First-principles data

Formula	Space group	Theory	m* of holes parallel to the (001) plane [m_0]	Effective hole mass along the crystallographic c axis [m_0]
K2BaGeO4	I-4, no. 82	r2SCAN	8.1	17
Ag2SnCl4	I41/amd, no. 141	r²SCAN+rVV10	1.8	3.6